{"formula": "ordered MoSe1.5S0.5", "sg": "P3m1", "case": "point defect Se_{i}", "xc": "r2SCAN+rVV10 with HSE06 band edges", "donor level (1+/0) above Ev [eV]": 0.28, "donor ionization energy (1+/0) [eV]": 0.94}
{"formula": "HgNi5Br12", "sg": "C2/m", "xc": "r2SCAN+U+rVV10", "mean net atomic charge of Hg from Bader analysis [e]": 0.76, "mean net atomic charge of Ni from Bader analysis [e]": 1.01, "mean net atomic charge of Br from Bader analysis [e]": -0.49}
{"formula": "Sc3Al2Ge4", "sg": "C2/m", "xc": "r2SCAN", "ε2^inter(0.5 eV)": 50, "ε2^inter(0.75 eV)": 31, "ε2^inter(1 eV)": 23, "ε2^inter(1.25 eV)": 24, "ε2^inter(1.5 eV)": 24, "ε2^inter(2 eV)": 25}
{"formula": "SiO2 (110) (rutile structure) covered by Au (111)", "xc": "r2SCAN+rVV10 with HSE06 band edges", "electron barrier height [eV]": 2.94, "measured": "Au on SiO2 (amorphous): Schottky barrier for electrons = 4.1 eV (film, zero oxide field, internal photoemission)"}
{"formula": "Ta12O29", "sg": "C2/m", "xc": "r2SCAN", "phonon band center [cm-1]": 367, "ΘD from the first moment of the phonon DOS [K]": 704, "widest phononic band gap [cm-1]": 24, "zero-point energy (ZPE) [meV per atom]": 68.3, "isochoric specific heat capacity (298 K) [kJ/(kg K)]": 0.294}
{"formula": "Ca2MoN3", "sg": "P-1", "xc": "r2SCAN", "theoretical minimum vertical gap between the valence and conduction bands [eV]": 1.26}
{"formula": "CrIr2", "sg": "Pnma", "xc": "r2SCAN", "shortest Cr–Ir distance [angstrom]": 2.63, "first-neighbor distance r(Ir–Ir) [angstrom]": 2.64}
{"formula": "LiMnBO3", "sg": "P-6", "xc": "r2SCAN+U and HSE06", "highest LO frequency of the IR-active modes [cm-1]": 1379}